| compound | space group | case | theory | remark | result |
|---|---|---|---|---|---|
| zinc tantalate | P42/mnm | - | r2SCAN with the gap of HSE06, with independent particles | - | extinction coefficient κ of the film at a wavelength of 193 nm 1.47; refractive index n of the film at 193 nm 2.66 |
| CoCrP2O8 | P21/m | - | r2SCAN+U | - | bulk modulus B 77 GPa |
| BaScMgBi2 | I-4m2 | - | r2SCAN+rVV10 | metallic, and in good metals electrons carry most of the heat | K/G 1.99; longitudinal sound velocity v_L 3.12 km s⁻¹; S-wave velocity V_S 1.71 km s⁻¹; v_m 1.91 km s⁻¹; Debye temperature 179 K; minimum lattice thermal conductivity 0.36 W/(m·K) |
| InPt2Ge | Pmmn | - | r²SCAN | - | Ge quadrupolar coupling constant C_Q (absolute value) 12.9 MHz; highest-frequency Ge NQR line 2.15 MHz |
| P-4m2 AlInP2(100) [zincblende (110)] on P-3m1 Sm2O2S(0001) | - | - | r2SCAN+rVV10 with HSE06 band edges | 4f levels left out | ΔE_v (AlInP2 relative to Sm2O2S) 1.93 eV; ΔE_c (AlInP2 relative to Sm2O2S) 0.19 eV |
| GePS | P2221 | - | r²SCAN | - | bulk modulus B 20 GPa |
| CuSi2N3 | Cmc21 | - | r²SCAN | - | net magnetization 0.00 μB per atom |
| rhombohedral MoB2-structured MoB2(10−14) covered by Cu(111) | - | - | r2SCAN+rVV10 | - | interfacial work of separation 3.09 J m⁻²; work of adhesion W_ad (at most 2γ_metal) 3.09 J m⁻²; contact angle 48 deg; interfacial separation 1.78 Å |
| C15 Pt2Ca | - | - | r²SCAN | - | Δ_SC 0.12 meV; superconducting London penetration depth 49 nm; coherence length ξ 550 nm; renormalized Sommerfeld coefficient γ_0(1 + λ_ep) 7.7 mJ/(K² mol of formula units); D(E_F) including both spins 0.72 per eV per atom; Drude plasma frequency 4.9 eV |
| Al3PAs2 | P3m1 | - | GGA-PBEsol | - | softest optical mode frequency at q = 0 (negative if unstable) 65.37 cm^-1; relative permittivity ε_r (electronic contribution, averaged over directions) 9.145; directionally averaged long-wavelength refractive index 3.024; birefringence Δn (n_e − n_o) -0.002 |
| Na2SrPbF6 | R3 | - | r2SCAN shifted to the HSE06 gap + spin-orbit coupling | - | n_o(589 nm) 1.58; index of refraction for c-polarized light (589 nm) 1.57 |
| Ga5Mn2Ti | I4/mmm | - | r²SCAN | - | net magnetization 0.74 μB per atom |
| HfPu2Cs2Se6 | C2/m | - | HSE | - | theoretical E_g^dir 2.15 eV |
| AlSb1−xAsx (x = 0.109) | F-43m | randomly substituted solid solution | HSE | - | theoretical band gap in the presence of spin-orbit coupling 1.55 eV; theoretical minimum direct band gap over the sampled k-points 2.95 eV; theoretical band gap bowing parameter 0.63 eV |
| ZnPrSbO | P4/nmm | - | r²SCAN | - | static dielectric constant κ 23.5 |
| Co2MgSbO6 | R3 | - | r2SCAN+U | - | 1D u_rms(Mg) at 298 K 0.070 Å; 1D u_rms(Co) at 298 K 0.061 Å; 1D u_rms(Sb) at 298 K 0.053 Å; 1D u_rms(O) at 298 K 0.069 Å |